Within r²SCAN, La4Ge3 in I-43d is found to have a total magnetic moment per formula unit of 0.00 μB.

Within PBEsol, Fe2Co5Ni in I4/mmm is found to have a magnetic moment of 13.48 μB/formula unit.

Within r²SCAN+U, ZnAlCrO4 in Imma, #74 is found to have a total spin moment of 0.00 μB per formula unit.

Within r²SCAN, TaFeRh2 in P4/mmm is found to have a magnetic moment of 2.72 μB per formula unit.

Within r²SCAN+rVV10, Tl2CuPdCl6 in P21/m, #11 is found to have a net moment m per formula unit of 0.00 Bohr magnetons.

KAlF4 in P4/mbm, #127 was studied in r²SCAN+rVV10, where its total spin moment per formula unit equals 0.00 μB.

Within r²SCAN+rVV10, KLuSe2 in R-3m, #166 is found to have a net moment of 0.00 μB/formula unit.

Within PW91, MoCo in P-6m2, #187 is found to have a net magnetic moment of 0.41 μB/formula unit.

Within HSEsol, Ag4ZrSe4 in I-42m, #121 is found to have a net moment of 0.00 μB/formula unit.

Ni3Ag2Cu2 in I4mm, #107 was studied in r²SCAN (remark: another spin order may be lower), where its total spin moment per formula unit equals 1.44 μB.

Within r²SCAN, Ba3VO4F in I4/mcm (remark: another spin order may be lower) is found to have a magnetic moment per formula unit of 2.00 μB.

Within r²SCAN, SrLaFeO4 in I4mm, #107 is found to have a magnetic moment of 0.00 μB per formula unit.

Within r²SCAN, V12Sn3Sb in Pmmm is found to have a net moment per formula unit of 0.00 μB.

Ag5PO4 in I-4 was studied in r²SCAN+rVV10, where its net moment equals 0.00 μB/formula unit.

Within HSEsol, Cs2BeS2 in Ibam, #72 is found to have a total magnetic moment of 0.00 μB/formula unit.

Within HSE06, CsCuSnS3 in P4/mcc is found to have a total magnetic moment of 0.00 μB/formula unit.